formula  symmetry  case  functional  remark  a-axis phonon thermal conductivity κph [W/m·K]  lattice thermal conductivity κl in the b direction [W/m·K]  lattice part of the thermal conductivity along c [W/m·K]
monoclinic BiSnBa2As  P21/m  at 300 K  r²SCAN+rVV10  metallic, and in good metals electrons carry most of the heat; the lattice part leaves out scattering by electrons, so may be too high  0.42  0.78  0.38
Cs2MnF5  P4/mmm  at 300 K  r²SCAN+U  -  0.78  0.78  1.6